DFT results

1. Cu3TaS4(110) on Sr3P4(010): r²SCAN+rVV10 work per unit area to separate the interface into two free surfaces 1.03 J m⁻², shortest interatomic distance across the interface 2.14 angstrom, dipole potential step across the interface 0.86 eV
2. InSn2Bi [P4/mmm]: r²SCAN+rVV10 Vzz at the Bi nucleus 5.87 ×10²¹ V/m², asymmetry parameter of the electric field gradient at Bi 0.00, unsigned quadrupole coupling constant (QCC) of Bi 59.8 MHz, highest ν_NQR(Bi) 9.97 MHz
3. Pm-3m KMgF3(100) on Pnma NaMgF3(101): r²SCAN+rVV10 work per unit area to separate the interface into two free surfaces 1.40 J m⁻², shortest interatomic distance across the interface 1.98 angstrom, dipole potential step across the interface 0.512 eV
4. Sr2CaPdPt8 [R-3m]: r²SCAN mean imaginary part of the interband dielectric function from 800 to 2500 nm 39
5. FrHTe [Amm2]: r²SCAN+rVV10 average volume per atom 36.4 Å3/atom
6. Tl2HfI5Br [I4mm]: r²SCAN+rVV10 monolayer strain on release from the crystal 0.9 %, centre-to-centre layer separation in the crystal 5.43 angstrom, minimum interlayer atom–atom distance 3.91 angstrom
7. NdCoSi2 [Cmcm], Si vacancy diffusion, path: the easiest: r²SCAN on a learned potential's paths diffusion energy barrier 1.97 eV
8. Sc4Co2IrCu [R-3m]: r²SCAN + spin-orbit coupling Co orbital magnetic moment (spin quantization axis along a) 0.052 Bohr magnetons
9. MgZn2-type YbCd2, (10-10) face, 5.1 Å film: r²SCAN WF 3.17 eV
10. Ba2NiSb2 [C2/m]: r²SCAN+rVV10 real part of the relative permittivity at 633 nm 3.4, ε2 at 633 nm 9.6
11. Ba2ZnGe [Fm-3m]: SevenNet-0 (machine-learned potential) (remark: without LO-TO splitting) highest optical phonon frequency at Γ 68 cm^-1
12. K3TaSeTe3 [R3m]: PET-OMat-S (machine-learned potential) second-order elastic constant C11 15.04 GPa, second-order elastic constant C12 9.23 GPa, second-order elastic constant C13 7.42 GPa, second-order elastic constant C33 23.30 GPa, second-order elastic constant C44 3.80 GPa
13. δ-MoN [P63mc]: r²SCANh ΔHf -0.48 eV atom⁻¹; vs experiment: MoN (phase not stated): formation enthalpy = -17 kcal/mol
14. anatase (TiO2), point defect O_i: r²SCAN with HSE06 band edges (remark: further charges may be stable) ε(0/2-) − Ev 2.71 eV, Ec − ε(0/2-) 0.92 eV
15. α-SrSiO3, (100) face: r²SCAN surface energy 0.88 J m⁻²
16. α-quartz GeO2 [P3121], +3% biaxial strain in the (0001) plane, other dimensions held: r²SCAN strain energy per atom 6.258 meV per atom, average in-plane stress (σxx + σyy)/2 (tensile > 0) 2.327 GPa